Computed values

We ran DFT (r2SCAN) on CaMgNb2O6 (P42/nmc) and found that its total spin moment is 0.00 μB per formula unit. When MnFeGa2Rh4O12 (P-6m2) is calculated with hybrid DFT (HSE06), the total spin moment is 0.00 μB per formula unit. When cubic Gd<sub>2</sub>O<sub>3</sub> is calculated with PBE+D3, the total spin moment is 0.00 μB per formula unit. We ran DFT (PBEsol) on Mo1 O8 Ti2 Zr1 (C222, orthorhombic) (remark: another spin order may be lower) and found that its total spin moment is 1.92 μB per formula unit.